Computed values

| Formula | Symmetry | Theory | Quasiparticle weight at valence top | Quasiparticle weight at conduction bottom |
|---|---|---|---|---|
| α-Hg2MoO4 | - | GW (G₀W₀@r2SCAN) | 0.77 | 0.78 |
| CaMnSi | P4/nmm, No. 129 | GW (G₀W₀@HSE06) | 0.72 | 0.75 |